Calculated properties

AgMgIn2Te4 (Fmm2) was studied in r²SCAN+rVV10, where its daylight through a 10 nm film equals 62 %, its width of hyperbolic range equals 0.96 eV and its mean interband ε2 from 800 to 2500 nm equals 0.11.
Within DFT (r2SCAN), Zr3TiNb3N8 (R-3m) is found to have a daylight through a 10 nm film of 63 %, a width of hyperbolic range of 0.00 eV and a mean interband ε2 from 800 to 2500 nm of 29.
Within DFT (r2SCAN), Na4P3 (Cmcm) is found to have a daylight through a 10 nm film of 79 %, a width of hyperbolic range of 0.96 eV and a mean interband ε2 from 800 to 2500 nm of 1.1.
SrCuOSe (P63mc) was studied in DFT (r2SCAN), where its daylight through a 10 nm film equals 92 %, its width of hyperbolic range equals 0.22 eV and its mean interband ε2 from 800 to 2500 nm equals 7.3.
Li4Cu2GaGe (P-4m2) was studied in DFT (r2SCAN), where its daylight through a 10 nm film equals 69 %, its width of hyperbolic range equals 0.00 eV and its mean interband ε2 from 800 to 2500 nm equals 33.
KPdSn (C2/m) was studied in DFT (r2SCAN), where its daylight through a 10 nm film equals 40 %, its width of hyperbolic range equals 0.17 eV and its mean interband ε2 from 800 to 2500 nm equals 16.
C16H8Br6IS12 (P-1) was studied in r²SCAN+rVV10, where its daylight through a 10 nm film equals 89 %, its width of hyperbolic range equals 0.17 eV and its mean interband ε2 from 800 to 2500 nm equals 1.4.